Simulation summary

Crystal & Symmetry & Functional & Local magnetic moment on Tl excluding 4f moments [Bohr magnetons] \\
\hline
Nd2Tl & P63/mmc & r²SCAN & -0.04 \\